RuV2O6 in P-1; r²SCAN+U; largest atomic magnetic moment: 0.84 μB; magnetic polarization J: 0.25 T; abs((N_↑ − N_↓)/(N_↑ + N_↓)) at E_F: 37 %
Hf3Si in Pm-3m, no. 221; DFT (r2SCAN); D(E_F) with spin-orbit interaction: 0.61 per eV per atom; atomisation energy per atom including spin-orbit effects: 5.96 eV atom⁻¹
a-Al2O3–crystalline Hf3WC4 interface, with 4.5 O/nm² at the interface; r²SCAN with HSE06 band edges (remark: a learned potential made the glass; doubtful); p-type SBH: 4.38 eV
SrLaPd4In2 in P-6m2, no. 187; DFT (r2SCAN); Sr 4d PDOS at E_F (states/eV/Sr atom): 0.37; La 5d PDOS at E_F (states/eV/La atom): 0.68; La 4f PDOS at E_F (states/eV/La atom): 0.062; Pd 4d PDOS at E_F (states/eV/Pd atom): 0.17; In 5s PDOS at E_F (states/eV/In atom): 0.053; In 5p PDOS at E_F (states/eV/In atom): 0.59
ZrTaMn2 in P4/mmm, no. 123; DFT (r2SCAN); resistivity–mean free path product along the worst axis: 10.0 ×10⁻¹⁶ Ω m²; spin polarization of the current: -15 %
ZrVSn in P4/nmm; optB88-vdW; DOS within ~0.4 eV of E_F: 0.600 states/eV per atom
V4O3F9 in P1, no. 1; r²SCAN+U; electron effective mass: 6.80 m_e
Ca2LaPdPt2Sn3 in Amm2, no. 38; DFT (r2SCAN); shear elastic modulus: 39.2 GPa; tensile modulus: 102 GPa; Poisson's ratio: 0.31; calculated density: 8.69 g/cm3; bulk modulus: 87.5 GPa; universal anisotropy index A^U: 0.12
C7H7MgNO6 in C2/c; r²SCAN+rVV10; ΔE_hull: 145 meV per atom; cohesive energy per atom: 5.12 eV atom⁻¹; calculated density: 1.87 g/cm3
Ta3Au in P4/mmm, no. 123; hybrid DFT (HSE06) (remark: doubtful: it includes the strain energy of another functional's geometry); ΔE_f: -0.04 eV atom⁻¹
ScZrAs2 in P4/mmm, no. 123; DFT (r2SCAN); resistivity–mean free path product along the worst axis: 15.9 ×10⁻¹⁶ Ω m²
CsAgCl2 in Cmcm, Cs vacancy; r²SCAN+rVV10 with HSE06 band edges (remark: further charges may be stable); zero-phonon line energy E_ZPL for capture of an electron by the defect with charge 0: 2.86 eV; lattice reorganization energy λ (e⁻ capture, initial q = 0): 0.73 eV; average phonon energy for electron capture in charge state 0: 24 meV; lower bound on the Huang–Rhys factor S for electron capture in charge state 0: 31.0; classical electron capture barrier for charge state 0: 1.54 eV; PL band maximum ħω_max for radiative capture of a CBM electron in charge state 0: 2.13 eV
Pa2AsON in P3m1, no. 156; DFT (r2SCAN); calculated width of the forbidden gap in the insulating spin sub-band: 0.24 eV
MgPtO3(01-12) in R3c, no. 161; DFT (r2SCAN) (remark: may be polar); specific surface energy: 1.66 J/m^2
BaBi2Se4 in Cmcm, no. 63, conduction-band electrons; HSE06 + spin-orbit coupling; S (300 K, doping 1e+18 cm⁻³): -255 μV/K; S (300 K, doping 1e+19 cm⁻³): -102 μV/K; S (300 K, doping 1e+20 cm⁻³): -35 μV/K
Si5Ge6C in Pm, no. 6; r²SCAN+SOC; DOS within ~0.4 eV of E_F: 0.054 states/eV per atom